Simulation summary

4H-Ge, point defect $\mathrm{B_{Ge}}$, 4e site (0, 0, 0.09); DFT-HSE06; (0/-1) acceptor level above the valence band 0.02 eV; (0/-1) acceptor level below the conduction band 0.55 eV; vs measured: Ge (Fd-3m): defect level above the valence band = 0.0104 eV (for B, acceptor, Ge site)
monoclinic Sb$_{2}$Te$_{3}$ (space group No. 12), point defect $\mathrm{Mg_{Sb}}$, Wyckoff position 4i (0.24, 0, 0.68); r2SCAN+rVV10 with HSE06 band edges; (+1/-1) transition level above the valence band 0.16 eV; (+1/-1) transition level below the conduction band 0.35 eV
tetragonal MgHgZn$_{2}$Se$_{4}$ (space group No. 121), point defect $\mathrm{Al_{Zn}}$; r2SCAN+rVV10 with HSE06 band edges; (+1/0) donor level above the valence band 1.96 eV; (+1/0) donor level below the conduction band 0.02 eV
Cd2B2O5 (space group P-1), C on O's site, site 2i at 0.27 0.7 0.06; DFT-HSE06; (-1/-2) double acceptor level above the valence band 4.00 eV; (-1/-2) double acceptor level below the conduction band 0.36 eV
2H-WS2 (space group P63/mmc), S vacancy; DD-RSH-CAM; (0/-1) acceptor level above the valence band 1.32 eV; (0/-1) acceptor level below the conduction band 0.38 eV
monoclinic K$_{4}$Na$_{2}$Si$_{6}$O$_{15}$ (space group No. 15), point defect $\mathrm{Tb_{Na}}$; DFT-HSE06 (remark: further charges may be stable; 4f levels left out); (+2/+1) double donor level above the valence band 4.98 eV; (+2/+1) double donor level below the conduction band 1.00 eV
cubic Y$_{2}$O$_{3}$ (space group No. 206), $\mathrm{H_{i}}$–$\mathrm{V_{O}}$; DFT-HSE06 (remark: the atom fills the vacancy); (+3/+1) transition level above the valence band 1.95 eV; (+3/+1) transition level below the conduction band 3.71 eV; (+1/-1) transition level above the valence band 4.87 eV; (+1/-1) transition level below the conduction band 0.78 eV
Zn2SnO4 (space group Cmmm), O vacancy, site 4j at 0 0.28 0.5; DFT-HSE06 (remark: further charges may be stable); (+2/0) transition level above the valence band 1.87 eV; (+2/0) transition level below the conduction band 0.61 eV
antifluorite Na$_{2}$S (space group No. 225), point defect $\mathrm{F_{S}}$; DFT-HSE06; (+1/0) donor level above the valence band 2.99 eV; (+1/0) donor level below the conduction band 0.54 eV
Sc2WO6 (space group P42/mnm), N on O's site, site 8j at 0.31 0.31 0.35; r2SCAN with HSE06 band edges; (0/-1) acceptor level above the valence band 1.22 eV; (0/-1) acceptor level below the conduction band 2.71 eV
tetragonal Ga$_{2}$SiS (space group No. 122), point defect $\mathrm{V_{Ga}}$; DFT-HSE06 (remark: further charges may be stable); (+1/-1) transition level above the valence band 0.52 eV; (+1/-1) transition level below the conduction band 1.60 eV; (-1/-2) double acceptor level above the valence band 1.89 eV; (-1/-2) double acceptor level below the conduction band 0.22 eV; (-2/-3) triple acceptor level above the valence band 1.97 eV; (-2/-3) triple acceptor level below the conduction band 0.15 eV
rutile GeO2 (space group P42/mnm), Al on Ge's site next to Si on Ge's site; DFT-HSE06; (0/-1) acceptor level above the valence band 0.40 eV; (0/-1) acceptor level below the conduction band 3.34 eV
tetragonal MgZn$_{3}$Se$_{4}$ (space group No. 121), point defect $\mathrm{V_{Se}}$; r2SCAN with HSE06 band edges; (+2/0) transition level above the valence band 1.57 eV; (+2/0) transition level below the conduction band 1.10 eV; (0/-1) acceptor level above the valence band 2.55 eV; (0/-1) acceptor level below the conduction band 0.13 eV
2H-MoS2 (space group P63/mmc), N on S's site next to a vacancy of S; DFT-r2SCAN; (+1/0) donor level above the valence band 0.06 eV; (0/-1) acceptor level above the valence band 0.54 eV
beta-Al$_{2}$TiO$_{5}$ (space group No. 63), point defect $\mathrm{Mg_{Al}}$; r2SCAN with HSE06 band edges; (0/-1) acceptor level above the valence band 1.18 eV; (0/-1) acceptor level below the conduction band 3.57 eV
Bi2O2(SO4) (space group C2/c), Bi vacancy; r2SCAN with HSE06 band edges; (+2/+1) double donor level above the valence band 0.79 eV; (+2/+1) double donor level below the conduction band 3.25 eV; (+1/-3) transition level above the valence band 1.00 eV; (+1/-3) transition level below the conduction band 3.03 eV